Calculated properties

- ThCr2Si2-type ScCo2Si2: rev-vdW-DF2 theoretical energy band gap 0.00 eV